DFT results

## MgCu2SnSe4 (#111)
PET-OMat-S (machine-learned potential) results
enthalpy of formation: -0.5 eV/atom